1. In₂Al₂NAsSb₂ [Fmm2]: HSE06 E_form -0.21 eV atom⁻¹
2. Ti₁₆Ge₇OsO₄₈ [P222]: HSE06 calculated electronic band gap Eg with SOC included 2.36 eV, mass density 2.61 g/cm3, formation energy with respect to competing phases 87 meV atom⁻¹